Simulation summary

We ran G0W0+BSE on C8H10N2 (No. 14) (external pressure of 6 GPa) and found that its ground-state direct-exciton binding energy is 1.582 eV, its energy of the lowest optically active exciton is 6.862 eV and its refractive index n at 589 nm with electron-hole interaction is 1.752. When MgAl3Sc2Cd2 (Immm) is calculated with r2SCAN meta-GGA, the density of states N(E) averaged over approximately EF ± 0.4 eV is 0.446 states/eV per atom. When O on N's site next to Zr on Al's site in wurtzite AlN (P63mc) is calculated with r2SCAN meta-GGA, the energy of the lowest-lying structure found with net charge +2 and pair distance 3.08 Å, referenced to the closest pair is 0.17 eV, the energy of the lowest-lying structure found with net charge +2 and pair distance 3.64 Å, referenced to the closest pair is -0.10 eV and the energy of the lowest-lying structure found with net charge +2 and pair distance 4.37 Å, referenced to the closest pair is -0.16 eV. We ran vdW-DF2 on SiBr3 (R-3) and found that its mh* (harmonic average over directions) is 1.758 m0, its shear modulus (VRH average) is 5.35 GPa, its polycrystalline Young's modulus (Hill) is 13.93 GPa, its elastic tensor component C11 is 24.20 GPa and its elastic tensor component C12 is 8.22 GPa. We ran r2SCAN meta-GGA on BiPdS (No. 198) and found that its ωp is 2.50 eV, its rms band velocity at the Fermi level is 3.76 ×10⁵ m/s and its resistivity–mean free path product (ρλ) is 34.1 ×10⁻¹⁶ Ω m². As measured, LaCl3 (P63/m) has an electronic permittivity of 3.71 (hexagonal, single crystal, in the basal plane, IR reststrahlen reflection fit) and a refractive index of 1.9 (at 335 nm, at emission peak wavelength). When hexagonal LaCl3 (P63/m) is calculated with r2SCAN and r2SCAN+rVV10, the electronic part of the relative permittivity (εel) is 3.60, the vibrational part of the static dielectric constant is 5.15, the refractive index is 1.90, the optical anisotropy Δn is 0.077, the electronic zero-frequency reflectivity R(0) is 0.096 and the αel is 11.7 Å³ per formula unit. When Ba2TiS4 (Pnma) is calculated with r2SCAN+rVV10, the magnetic moment is 0.0 μB/atom. We ran r2SCAN meta-GGA on PdCu6 (No. 166) and found that its unscreened Drude plasma energy is 7.51 eV, its minimum unscreened plasma energy over polarizations is 7.15 eV, its Q_LSP (−ε′/ε″) at 633 nm is 0.98, its solar absorptance of an opaque sample is 24 %, its visible light transmittance of a 10 nm film is 33 % and its spectral width of the indefinite-permittivity range is 0.00 eV. When CoRh6Pt2 (No. 12) is calculated with r2SCAN meta-GGA, the ωp is 5.26 eV, the rms band velocity at the Fermi level is 3.46 ×10⁵ m/s, the resistivity–mean free path product (ρλ) is 7.04 ×10⁻¹⁶ Ω m², the lowest free-carrier plasma energy is 4.92 eV, the highest plasma frequency ωp in any direction is 5.60 eV and the ρ0λ along the best axis is 6.43 ×10⁻¹⁶ Ω m². When PbLa2Se3 (No. 164) is calculated with GGA-PBEsol, the volume per atom is 28 Å^3/atom. We ran HSE06 + SOC on the interface of InSb0.1875As0.8125 with AlSb0.625As0.375 grown on In0.75Al0.25As(001) and found that its band offset CBM(second layer) − CBM(first layer) is 1.09 eV, its band offset VBM(first layer) − VBM(second layer) is 0.284 eV, its theoretical energy gap of the first layer is 0.111 eV and its theoretical energy gap of the second layer is 1.48 eV. When PtSbAs (Pca21) (temperature: 300) is calculated with Boltzmann equation in the hybrid HSE06, the phonon ⟨Γ/ω⟩ at 300 K (HSE06, BTE) is 0.24 % and the relative coherence contribution to the lattice thermal conductivity at 300 K (BTE, HSE06) is 0.21 %. When C28H14I2N4S12 (No. 2) is calculated with r2SCAN+rVV10, the mean C Bader volume is 9.9 Å³, the mean H Bader volume is 6.2 Å³, the mean N Bader volume is 21.5 Å³, the mean S Bader volume is 23.7 Å³ and the mean I Bader volume is 42.4 Å³. When NiGa2Al6 (No. 189) is calculated with r2SCAN meta-GGA, the DOS(EF) is 0.19 per eV per atom. We ran r2SCAN meta-GGA on the RhAuIn4 (0 0 1) surface (No. 123) (top layer 2 In, then Rh) and found that its vacuum work function is 3.7 eV. When DyZn5Al3 (No. 139) is calculated with r2SCAN meta-GGA, the lightness in the CIE L*a*b* color space is 86, the CIELAB a* is 1, the color parameter b* is -1 and the CIELAB chroma C* is 2. When YPd2In (No. 194) is calculated with r2SCAN meta-GGA, the lightness in the CIE L*a*b* color space is 71, the CIELAB a* is 11, the color parameter b* is 5 and the CIELAB chroma C* is 13. We ran r2SCAN meta-GGA on ScRh2P2 (I4/mmm) and found that its scandium electric field gradient (Vzz) is -0.74 ×10²¹ V/m², its EFG asymmetry (Sc) is 0.00, its magnitude of CQ(Sc) is 3.92 MHz, its highest nuclear quadrupole resonance frequency of scandium is 0.840 MHz, its rhodium electric field gradient (Vzz) is -0.22 ×10²¹ V/m² and its EFG asymmetry (Rh) is 0.00. When Y2CuAu (No. 225) (lattice fixed to that of Y2CuGa) is calculated with PET-OMat-S (machine-learned potential) (remark: without LO-TO splitting), the highest-frequency Γ mode without LO–TO splitting is 154 1/cm. When GaTa3O9 (No. 26) is calculated with r2SCAN meta-GGA, the volume per atom is 12 Å^3/atom. When Ba2CuZnFe2F14 (No. 15) is calculated with r2SCAN+U, the elastic constant C11 is 81.4 GPa, the elastic constant C12 is 55.6 GPa, the elastic constant C13 is 30.0 GPa, the elastic constant C22 is 111 GPa, the elastic constant C23 is 43.5 GPa and the elastic constant C33 is 116 GPa. We ran r2SCAN with HSE06 band edges on Li_Mg in magnesium germanium nitride (No. 8) (2a site at x = 0.25, y = 0, z = 0.75, in equilibrium with the competing phases the host would decompose into) (remark: further charges may be stable) and found that its ΔHf (EF = E_VBM + Eg/2) is 1.45 eV. We ran r2SCAN meta-GGA on SrRu4O12 (P2/m) and found that its highest magnetic moment on any atom is 1.21 μB and its net magnetization is 0.00 T. We ran PBEsol+DMFT on CaRh2GaSi (I4mm) and found that its maximum PM-phase persistent d-shell moment is 0.008 μB, its maximum short-time (τ = 0) d-shell moment is 1.137 μB and its m*/m_band is 1.042.